r2SCAN predicts that tetragonal MnInAlS4 (I-4, no. 82) has a CV,m at 50 K of 40.6 J/(mol K), a CV,m at 100 K of 85.4 J/(mol K), a CV,m at 200 K of 135.8 J/(mol K), a CV,m at 298 K of 154.0 J/(mol K), a CV,m at 600 K of 169.4 J/(mol K) and a CV,m at 1000 K of 172.9 J/(mol K). r2SCAN predicts that orthorhombic Nb11Mo (Cmmm, no. 65) has an energy above the convex hull of 7 meV atom⁻¹, a cohesive energy of 6.38 eV atom⁻¹, a D(EF) of 1.31 per eV per atom, a Sommerfeld parameter γ from the bare DOS at EF of 37.1 mJ/(mol K²) and a D_calc of 8.70 g/cm3. r2SCAN gives hexagonal Y3IrPdAgIn3 (P-6, no. 174) an energy above the convex hull of 0.0 meV atom⁻¹, a cohesive energy of 4.50 eV atom⁻¹, a D(EF) of 0.54 per eV per atom, a Sommerfeld parameter γ from the bare DOS at EF of 11.34 mJ/(mol K²), a D_calc of 8.52 g/cm3 and a heat of formation with spin-orbit effects included of -0.756 eV atom⁻¹. r2SCAN+rVV10 predicts that monoclinic MgSnN (C2/m, no. 12) has an energy above the convex hull of 129 meV atom⁻¹, a cohesive energy of 3.82 eV atom⁻¹, a D(EF) of 0.17 per eV per atom, a Sommerfeld parameter γ from the bare DOS at EF of 1.23 mJ/(mol K²), a D_calc of 4.84 g/cm3 and a heat of formation with spin-orbit effects included of -0.455 eV atom⁻¹. r2SCAN+rVV10 predicts that orthorhombic SrCaZnSbAs (Cmc21, no. 36) has a S_vib at 50 K of 24.5 J/(mol K), a S_vib at 100 K of 73.5 J/(mol K), a S_vib at 200 K of 146.0 J/(mol K), a S_vib at 298 K of 193.0 J/(mol K), a S_vib at 600 K of 278.0 J/(mol K) and a S_vib at 1000 K of 341.5 J/(mol K). PBEsol+DMFT predicts that monoclinic CoNi4Cu5(100) (C2/m, no. 12) (film thickness 6.2 Å) has an electronic specific heat coefficient of 135.3 mJ/(mol K²). PBEsol+DMFT at 600 K with a fixed double counting predicts that cubic Ti3Sn (Pm-3m, no. 221) has a relative DMFT spectral weight of the magnetic ions at the poorer gap edge (taken as 0 for no gap or a gap set by a wide band) of 0.00 % and an electronic heat capacity coefficient by DMFT of 18.64 mJ/(mol K²). r2SCAN predicts that rhombohedral Co3Al3Si (R-3m, no. 166) has a CV,m at 50 K of 16.8 J/(mol K), a CV,m at 100 K of 68.6 J/(mol K), a CV,m at 200 K of 129.5 J/(mol K), a CV,m at 298 K of 151.2 J/(mol K), a CV,m at 600 K of 168.0 J/(mol K) and a CV,m at 1000 K of 172.2 J/(mol K).